compound & symmetry & theory & remark & result \\
\hline
Ga1 N2 Ni4 Zn1 & #187 & r²SCAN & - & volume of the unit cell 83.85 Å³; number of formula units Z 1 \\
Ga2BC2 & I4/mmm & PET-OMAD-S (machine-learned potential) & - & volume of the unit cell 105.4 Å³; number of formula units Z 2; volume per atom 10.54 Å³ \\
Cu4 Li3 Na1 O4 & #44 & PBEsol & - & volume of the unit cell (24 atoms) 295.7 Å³ \\
ZnV2O4 & Fd-3m & r²SCAN & not the ground state & volume of the unit cell 587.6 Å³; number of atoms in the cell 56 \\
hexagonal-diamond germanium & #194 & PBEsol & - & volume of the unit cell (4 atoms) 91.91 Å³ \\
Al7 Ga1 Sr2 & #115 & r²SCAN & - & volume of the unit cell 220.9 Å³; number of formula units Z 1 \\
Bi2 Ge2 O7 & #12 & HSE06 & - & volume of the unit cell 328.5 Å³; number of formula units Z 2 \\
Co1 La1 O2 & #166 & PBE & - & volume of the unit cell (hexagonal axes) 219.8 Å³; number of formula units Z 3; volume per atom 18.32 Å³ \\
vanadium monosulfide & #10 & r²SCAN & - & volume of the unit cell (Z = 2) 73.84 Å³; volume per atom 18.46 Å³ \\
Ag2 Ge1 S3 & #36 & r2SCAN+SOC & - & volume of the unit cell (24 atoms) 536.2 Å³; volume per atom 22.34 Å³ \\
Ca1 O6 Sr1 Ti1 Zr1 & #216 & r²SCAN & - & volume of the unit cell 514.8 Å³; number of atoms in the cell 40 \\
Ca1 Cu1 Y2 & #123 & vdW-DF2 & - & volume of the unit cell 117.7 Å³; number of formula units Z 1 \\
CuInBr4 & C2/m & r2SCAN+D3(BJ) & - & volume of the unit cell (Z = 2) 320.7 Å³ \\
B19 TiPd & Pmma & HSE06 & - & volume of the unit cell 61.45 Å³; number of formula units Z 2 \\
Lu2BiO2 & I4/mmm & PBEsol & - & volume of the unit cell 185.9 Å³; number of atoms in the cell 10; volume per atom 18.59 Å³ \\
As2 Cd1 K4 & #166 & PBEsol+D3 & - & volume of the unit cell (hexagonal axes, 21 atoms) 760.0 Å³ \\
La1 Rb1 Se2 & #166 & r2SCAN+rVV10 & - & volume of the unit cell (hexagonal axes, Z = 3) 403.6 Å³; volume per atom 33.63 Å³ \\
Co3 K1 O12 V4 & #148 & PBE+U & - & volume of the unit cell (hexagonal axes) 622.8 Å³; number of formula units Z 3; volume per atom 10.38 Å³ \\
Cr1 Mo1 S4 & #187 & PBE+D3(BJ) & - & volume of the unit cell 98.82 Å³; number of formula units Z 1 \\
RhPdCuAl & F-43m & mBEEF & - & volume of the unit cell (Z = 4) 208.0 Å³ \\
neodymium cobaltite & #221 & PET-OMat-S (machine-learned potential) & - & volume of the unit cell 54.41 Å³; number of atoms in the cell 5; volume per atom 10.88 Å³ \\
Mo1 S4 W1 & #164 & rev-vdW-DF2 & - & volume of the unit cell 214.9 Å³; number of atoms in the cell 12 \\
Ba2 Ge3 Pd2 Si3 & #5 & HSE06 & - & volume of the unit cell 412.2 Å³; number of formula units Z 2; volume per atom 20.61 Å³ \\
InGa2AlP4 & Pm & PBEsol & - & volume of the unit cell (8 atoms) 171.7 Å³ \\